{"compound": "R3c BiAlO3(11-20) covered by Cmcm TaB(111)", "method": "r²SCAN+rVV10", "shortest distance across [Å]": 1.94, "interface dipole [eV]": -0.12}
{"compound": "Pnma Cs2S(100) covered by Cmcm TiSi2(010)", "method": "r²SCAN+rVV10", "shortest distance across [Å]": 3.78, "interface dipole [eV]": 1.76}
{"compound": "Fm-3m TaC(100) on F-43m GaAs(110)", "method": "r²SCAN+rVV10", "shortest distance across [Å]": 2.73, "interface dipole [eV]": -1.08}
{"compound": "Fm-3m VH2(111) on P63/mmc Li3As(10-10)", "method": "r²SCAN+rVV10", "shortest distance across [Å]": 1.82, "interface dipole [eV]": 2.12}
{"compound": "Amm2 BaTiO3(010) covered by I4/mmm Mn3Ga(001)", "method": "r²SCAN+rVV10", "shortest distance across [Å]": 1.97, "interface dipole [eV]": 0.60}
{"compound": "R-3c AlF3(11-20) covered by P63/mmc PtSb(10-10)", "method": "r²SCAN+rVV10", "shortest distance across [Å]": 3.02, "interface dipole [eV]": -1.45}
{"compound": "I-43d Sc4C3(110) covered by Fm-3m Ni(110)", "method": "r²SCAN+rVV10", "shortest distance across [Å]": 1.88}
{"compound": "P21/c As2Se3(010) covered by P-6m2 MoP(10-11)", "method": "r²SCAN+rVV10", "shortest distance across [Å]": 2.45, "interface dipole [eV]": -0.700}
{"compound": "Fm-3m DyH2(111) on C2/c SrSiO3(10-1)", "method": "r²SCAN+rVV10", "shortest distance across [Å]": 2.25, "interface dipole [eV]": 0.48}
{"compound": "F-43m InP(100) covered by I-4 Cu2ZnSnSe4(100)", "method": "r²SCAN+rVV10", "shortest distance across [Å]": 2.23}
{"compound": "P-4m2 InGaP2(100) [zincblende (110)] covered by Cmcm ScGe2(010)", "method": "r²SCAN+rVV10", "shortest distance across [Å]": 2.52}
{"compound": "F-43m AlSb(110) covered by Pm-3m LiTl(110)", "method": "r²SCAN+rVV10", "shortest distance across [Å]": 2.78, "interface dipole [eV]": -0.97}
{"compound": "I4/mmm WSi2(001) on R-3m AgInO2(01-12)", "method": "r²SCAN+rVV10", "shortest distance across [Å]": 1.70, "interface dipole [eV]": 0.53}
{"compound": "Fm-3m TiN(100) on I4/mmm Sr3Ti2O7(001), fit 2", "method": "r²SCAN+rVV10", "shortest distance across [Å]": 1.82, "interface dipole [eV]": 1.43}
{"compound": "R-3c AlF3(10-11) covered by P63/mmc Co(0001)", "method": "r²SCAN+rVV10", "shortest distance across [Å]": 2.01, "interface dipole [eV]": -2.19}
{"compound": "I41md NbP(001) covered by Fm-3m LaSe(100)", "method": "r²SCAN+rVV10", "shortest distance across [Å]": 2.55}